We ran r2SCAN+rVV10 on amorphous Al65Zr24Si11 oxide (remark: a learned potential made the glass; this method failed its lab check; its conductivities tend to be low) and found that its Allen-Feldman thermal conductivity at 600 K is 1.37 W m-1 K-1.